DFT results

Zr₂GeSiO₈ (C2/m) by BEEF-vdW → unit-cell volume 264.9 Å³, number of formula units Z 2